{"formula": "CuZnMnGaO4", "sg": "I-4", "xc": "HSEsol", "remark": "the magnetic order is undecided", "net moment [μB/formula unit]": 5.00}
{"formula": "TaMnPt6", "sg": "P4/mmm", "xc": "TM", "net moment [μB/formula unit]": 4.80}
{"formula": "V2B2As", "sg": "R-3m", "xc": "DFT (PBE)", "net moment [μB/formula unit]": 0.00}
{"formula": "Zn3In2Te6", "sg": "R3", "xc": "HSEsol", "net moment [μB/formula unit]": 0.00}
{"formula": "V3Mn3C", "sg": "Fd-3m", "xc": "r2SCAN meta-GGA", "net moment [μB/formula unit]": 0.62}
{"formula": "Ti2Mn3Si", "sg": "P63/mmc", "xc": "r2SCAN meta-GGA", "remark": "the magnetic order is undecided", "net moment [μB/formula unit]": 1.18}
{"formula": "FeRuAl2", "sg": "P4/mmm", "xc": "r2SCAN meta-GGA", "net moment [μB/formula unit]": 0.00}
{"formula": "IrGaSi6", "sg": "R-3", "xc": "r2SCAN meta-GGA", "net moment [μB/formula unit]": 0.00}
{"formula": "ThU3N4", "sg": "P4/mmm", "xc": "r2SCAN meta-GGA", "net moment [μB/formula unit]": 0.00}
{"formula": "Co5Pd2", "sg": "C2/m", "xc": "r2SCAN meta-GGA", "remark": "another spin order may be lower", "net moment [μB/formula unit]": 10.01}
{"formula": "MnCrAl2O4Cl4", "sg": "Fmm2", "xc": "r2SCAN+rVV10", "remark": "another spin order may be lower", "net moment [μB/formula unit]": 7.00}
{"formula": "NbSeCl", "sg": "R3m", "xc": "r2SCAN+D4", "net moment [μB/formula unit]": 0.00}
{"formula": "Fe3Pt2Ga", "sg": "Cmmm", "xc": "r2SCAN+rVV10", "net moment [μB/formula unit]": 9.05}
{"formula": "Zr2ZnN", "sg": "C2/m", "xc": "DFT-LDA", "net moment [μB/formula unit]": 0.00}
{"formula": "CrPd2", "sg": "Pnma", "xc": "r2SCAN meta-GGA", "net moment [μB/formula unit]": 0.00}
{"formula": "Fe3AlO6", "sg": "Pna21", "xc": "HSE06 hybrid DFT", "net moment [μB/formula unit]": 0.00}
{"formula": "NaCd2", "sg": "P6/mmm", "xc": "DFT (PBEsol)", "net moment [μB/formula unit]": 0.00}
{"formula": "Li5Mn2O2F8", "sg": "P1", "xc": "r2SCAN+U", "remark": "the magnetic order is undecided", "net moment [μB/formula unit]": 0.00}
{"formula": "AgP2O6", "sg": "Pbam", "xc": "r2SCAN meta-GGA", "net moment [μB/formula unit]": 0.00}
{"formula": "Na2ReO3", "sg": "P63/mcm", "xc": "r2SCAN meta-GGA", "net moment [μB/formula unit]": 0.00}
{"formula": "CsSiF5", "sg": "C2", "xc": "r2SCAN+rVV10", "net moment [μB/formula unit]": 0.00}
{"formula": "SrGa2UBr8", "sg": "P2/m", "xc": "r2SCAN+U", "net moment [μB/formula unit]": 2.00}
{"formula": "alpha-lanthanum disulphide", "sg": "P21/c", "xc": "rev-vdW-DF2", "net moment [μB/formula unit]": 0.00}
{"formula": "Zr6Ta2O17", "sg": "Ima2", "xc": "r2SCAN meta-GGA", "net moment [μB/formula unit]": 0.00}